Calculations on CaNb2O6 [Pbcn] with Boltzmann equation in the hybrid HSE06 yield a wave-like tunneling fraction of κL at 300 K from the Boltzmann transport equation with HSE06 of 15.31 %, a maximum-to-minimum directional phonon thermal conductivity ratio at 300 K from HSE06 of 1.95, a HSE06 lattice thermal conductivity along the least conductive direction at 300 K of 2.86 W/(m·K), a HSE06 average phonon linewidth-to-frequency ratio at 300 K of 2.1 % and a mean phonon thermal conductivity at 300 K from Boltzmann transport with the HSE06 hybrid functional of 3.79 W/(m·K).